DFT results

BaH2TeO2F4 (No. 31) was studied in r²SCAN, where its unit-cell volume (Z = 2) equals 273.0 Å³. Within PBE, CuPt-ordered Ga2AsSb is found to have a unit cell volume (hexagonal axes) of 323.0 Å³ and a number of formula units Z of 3. Within PET-MAD-S 1.6 (machine-learned potential), Li7P (No. 225) is found to have a unit cell volume of 542.2 Å³ and a number of atoms in the cell of 32. Within LDA, Cs2KF3 (No. 139) (remark: doubtful: it relaxed to a cell whose proportions differ from the given one's by over 8%) is found to have a cell volume of 319.9 Å³ and a number of formula units Z of 2. Within r2SCAN+rVV10, MnI3 (manganese triiodide) (No. 193) is found to have a cell volume V of 277.8 Å³ and a number of atoms in the cell of 8. AlIn2N3 (No. 42) was studied in PBEsol, where its cell volume V equals 276.6 Å³ and its number of atoms in the cell equals 24. Mn2CoCuSb2 (P-4m2) was studied in PBEsol, where its volume of the unit cell equals 100.6 Å³, its number of formula units Z equals 1 and its volume per atom equals 16.77 Å³. Within BEEF-vdW, ScTaRuIn (P4mm) is found to have a volume of the unit cell (4 atoms) of 76.22 Å³ and a volume per atom of 19.05 Å³. Within r²SCAN, LaWN3 (P21/m) is found to have a unit cell volume of 167.8 Å³ and a number of atoms in the cell of 10. W2InCuO8 (No. 15) was studied in PBEsol, where its unit cell volume equals 552.7 Å³ and its number of atoms in the cell equals 48. Within r²SCAN, TaHfSrKN4 (No. 10) is found to have a unit-cell volume of 225.3 Å³ and a number of atoms in the cell of 16. Mg2STe (R-3m) was studied in PET-OMat-S (machine-learned potential), where its conventional cell volume (hexagonal axes) equals 265.1 Å³ and its number of atoms in the cell equals 12.